Computed values

formula	symmetry	method	remark	net magnetic moment [μB/formula unit]
tetragonal Tc2RuCrSr4O12	P4/m, #83	r2SCAN+U	-	0.00
rhombohedral IrSm6O12	R-3, #148	DFT (PBEsol)	doubtful; another spin order may be lower	27.00
triclinic Mo3V3Ti	P-1, #2	r2SCAN meta-GGA	-	0.00
monoclinic Zn3Mn3As4O16	P2_1/c, #14	r2SCAN+U	-	0.00